* NdFe6Ga6 (Immm, no. 71), compare: mixture: RPBE (remark: 4f levels left out) band gap in RPBE 0.00 eV